DFT results

Boltzmann equation in r²SCAN+rVV10 run on IrRhS₃ [R3̄], temperature: 300 finished: mean lattice thermal conductivity at 300 K by the Boltzmann equation in r2SCAN = 24.45 W/(m K), lattice thermal conductivity in its worst direction at 300 K by the Boltzmann equation in r2SCAN = 24.34 W/(m K), ratio of the best direction's lattice thermal conductivity to the worst's at 300 K by the Boltzmann equation in r2SCAN = 1.01, mean width of the phonons, as a share of their frequency, at 300 K by the Boltzmann equation in r2SCAN = 0.34 %, share of the lattice thermal conductivity that is tunnelling between modes at 300 K by the Boltzmann equation in r2SCAN = 0.34 %
Boltzmann equation in r²SCAN+rVV10 run on AgAlTe2 [I-42d], temperature: 300 finished: mean lattice thermal conductivity at 300 K by the Boltzmann equation in r2SCAN = 1.51 W/(m K), lattice thermal conductivity in its worst direction at 300 K by the Boltzmann equation in r2SCAN = 1.43 W/(m K), ratio of the best direction's lattice thermal conductivity to the worst's at 300 K by the Boltzmann equation in r2SCAN = 1.08, mean width of the phonons, as a share of their frequency, at 300 K by the Boltzmann equation in r2SCAN = 2.73 %, share of the lattice thermal conductivity that is tunnelling between modes at 300 K by the Boltzmann equation in r2SCAN = 5.68 %
Boltzmann equation in r²SCAN run on orthorhombic vanadium(III) orthophosphate [Cmcm], temperature: 300 (remark: without scattering by spins) finished: mean lattice thermal conductivity at 300 K by the Boltzmann equation in r2SCAN = 21.41 W/(m K), lattice thermal conductivity in r2SCAN at 300 K in the worst direction = 18.2 W/(m K), ratio of the best direction's lattice thermal conductivity to the worst's at 300 K by the Boltzmann equation in r2SCAN = 1.42
Boltzmann equation in r²SCAN run on InAgSiTe₄ [I4̄], temperature: 300 finished: mean lattice thermal conductivity at 300 K by the Boltzmann equation in r2SCAN = 2.09 W/(m K), lattice thermal conductivity in its worst direction at 300 K by the Boltzmann equation in r2SCAN = 1.97 W/(m K), ratio of the best direction's lattice thermal conductivity to the worst's at 300 K by the Boltzmann equation in r2SCAN = 1.09, mean width of the phonons, as a share of their frequency, at 300 K by the Boltzmann equation in r2SCAN = 1.63 %, share of the lattice thermal conductivity that is tunnelling between modes at 300 K by the Boltzmann equation in r2SCAN = 2.10 %
Boltzmann equation in r²SCAN run on Mg₂Ge₃O₈ [P4₃32], temperature: 300 finished: mean lattice thermal conductivity at 300 K by the Boltzmann equation in r2SCAN = 12.28 W/(m K), lattice thermal conductivity in its worst direction at 300 K by the Boltzmann equation in r2SCAN = 12.28 W/(m K), ratio of the best direction's lattice thermal conductivity to the worst's at 300 K by the Boltzmann equation in r2SCAN = 1.00, mean width of the phonons, as a share of their frequency, in r2SCAN at 300 K = 1.3 %, share of the lattice thermal conductivity that is tunnelling between modes at 300 K by the Boltzmann equation in r2SCAN = 5.31 %
Boltzmann equation in r²SCAN run on CuPt-ordered AlGaAs₂ finished: mean lattice thermal conductivity at 300 K by the Boltzmann equation in r2SCAN = 43.91 W/(m K), lattice thermal conductivity in its worst direction at 300 K by the Boltzmann equation in r2SCAN = 39.22 W/(m K), ratio of the best direction's lattice thermal conductivity to the worst's at 300 K by the Boltzmann equation in r2SCAN = 1.18, mean width of the phonons, as a share of their frequency, at 300 K by the Boltzmann equation in r2SCAN = 0.31 %, share of the lattice thermal conductivity that is tunnelling between modes at 300 K by the Boltzmann equation in r2SCAN = 0.15 %; vs experiment: Al0.5Ga0.5As (alloy, F-43m): thermal conductivity = 11 W/(m K) (alloy)
Boltzmann equation in r²SCAN run on Al₂Os₃Ge₂Si [P4̄n2], temperature: 300 finished: mean lattice thermal conductivity at 300 K by the Boltzmann equation in r2SCAN = 2.48 W/(m K), lattice thermal conductivity in its worst direction at 300 K by the Boltzmann equation in r2SCAN = 2.01 W/(m K), ratio of the best direction's lattice thermal conductivity to the worst's at 300 K by the Boltzmann equation in r2SCAN = 1.35, mean width of the phonons, as a share of their frequency, at 300 K by the Boltzmann equation in r2SCAN = 2.46 %, share of the lattice thermal conductivity that is tunnelling between modes at 300 K by the Boltzmann equation in r2SCAN = 14.85 %
Boltzmann equation in r²SCAN run on wakefieldite (yttrium vanadate), temperature: 300 finished: mean lattice thermal conductivity at 300 K by the Boltzmann equation in r2SCAN = 9.25 W/(m K), lattice thermal conductivity in its worst direction at 300 K by the Boltzmann equation in r2SCAN = 8.14 W/(m K), ratio of the best direction's lattice thermal conductivity to the worst's at 300 K by the Boltzmann equation in r2SCAN = 1.41, mean width of the phonons, as a share of their frequency, at 300 K by the Boltzmann equation in r2SCAN = 1.90 %, share of the lattice thermal conductivity that is tunnelling between modes at 300 K by the Boltzmann equation in r2SCAN = 4.90 %; vs experiment: thermal conductivity = 9.5 W/(m K) (single crystal, along c, undoped, approximate literature average)
Boltzmann equation in r²SCAN run on IrPtTeSe₃ [Pnma], temperature: 300 finished: mean lattice thermal conductivity at 300 K by the Boltzmann equation in r2SCAN = 16.69 W/(m K), mean width of the phonons, as a share of their frequency, in r2SCAN at 300 K = 0.3 %, share of the lattice thermal conductivity that is tunnelling between modes at 300 K by the Boltzmann equation in r2SCAN = 0.92 %